Computed values

When defect chalcopyrite cobalt thiogallate is calculated with Boltzmann equation in the hybrid HSE06 (remark: without scattering by spins), the ratio of the best direction's lattice thermal conductivity to the worst's at 300 K by the Boltzmann equation in HSE06 is 1.35, the lattice thermal conductivity in its worst direction at 300 K by the Boltzmann equation in HSE06 is 15.67 W/(m K) and the mean lattice thermal conductivity in HSE06 at 300 K is 17.5 W/(m K).